Computed values

## BaIrSn2Ge (barium iridium tin germanide) (No. 107)
r²SCAN results
energy above the ground-state hull: 0.0 meV per atom
E_coh per atom: 4.49 eV atom⁻¹
Fermi-level density of states: 0.40 per eV per atom
bare Sommerfeld coefficient: 4.70 mJ/(mol K²)
crystallographic density Dx: 8.53 g/cm³
formation enthalpy with spin-orbit coupling: -0.574 eV atom⁻¹

## intermetallic Ni3RuGa4 (No. 123)
r²SCAN results
energy above the ground-state hull: 44 meV per atom
E_coh per atom: 4.31 eV atom⁻¹
Fermi-level density of states: 0.37 per eV per atom
bare Sommerfeld coefficient: 7.04 mJ/(mol K²)
crystallographic density Dx: 9.33 g/cm³

## CaGaSn (P3m1)
r²SCAN results
energy above the ground-state hull: 66 meV per atom
E_coh per atom: 3.26 eV atom⁻¹
Fermi-level density of states: 0.34 per eV per atom
bare Sommerfeld coefficient: 2.37 mJ/(mol K²)
crystallographic density Dx: 4.85 g/cm³
formation enthalpy with spin-orbit coupling: -0.531 eV atom⁻¹

## MnZrF6 (R-3)
r2SCAN+U results
constant-volume heat capacity at 50 K: 46.4 J/(mol K)
constant-volume heat capacity at 100 K: 97.6 J/(mol K)
constant-volume heat capacity at 200 K: 148.8 J/(mol K)
constant-volume heat capacity at 298 K: 170.4 J/(mol K)
constant-volume heat capacity at 600 K: 191.2 J/(mol K)
constant-volume heat capacity at 1000 K: 196.0 J/(mol K)